Calculated properties

Q: What does DFT (r2SCAN) give for Li2MgH4 (Fd-3m, #227)?
A: The total spin moment is 0.00 μB per formula unit.

Q: What does r2SCAN+rVV10 give for Cu2CrSe4 (Ama2, #40) (remark: another spin order may be lower)?
A: The total spin moment per formula unit is 1.04 μB.

Q: What does PBE+U give for MgEuAg (Pnma, #62) (remark: other calculations of this phase find no net moment)?
A: The total magnetic moment is 7.27 μB/formula unit.

Task: estimate the PBE+U result for CoRhF5 (C2/c, #15) (remark: another spin order may be lower).
Answer: net magnetisation per formula unit 3.00 μ_B